- SnB2TiS6 (No. 148): PBEsol volume of the unit cell (hexagonal axes) 585.6 Å³, number of atoms in the cell 30
- Zn2SnS2Se (No. 156): LDA volume of the unit cell 131.7 Å³, number of formula units Z 1
- tungsten molybdenum oxide WMoO6 (No. 123): PBEsol volume of the unit cell 109.2 Å³, number of formula units Z 1, volume per atom 13.65 Å³
- Sc6AsP2S3 (No. 12): r²SCAN volume of the unit cell 445.9 Å³, number of atoms in the cell 24
- SrHOBr (No. 186): HSE06 volume of the unit cell (8 atoms) 163.2 Å³, volume per atom 20.40 Å³
- magnesium lead arsenide MgPb2As2 (No. 166): r²SCAN+rVV10 volume of the unit cell (hexagonal axes, 15 atoms) 393.0 Å³
- potassium sodium chloride KNa2Cl3 (No. 164): PBEsol volume of the unit cell (6 atoms) 147.2 Å³, volume per atom 24.54 Å³
- Na3(SeO3)F (R3m): r²SCAN volume of the unit cell (hexagonal axes) 356.9 Å³, number of formula units Z 3